Compound  Symmetry  Method  Pressure derivative of the band gap [meV/GPa]  Computed volume deformation potential of the band gap aV [eV]  Computed dE_g^dir/d ln V [eV]  Modulus of hydrostatic compression [GPa]
ZnSO4·H2O  C2/c, No. 15  r²SCAN  75.4  -4.27  -4.27  56.6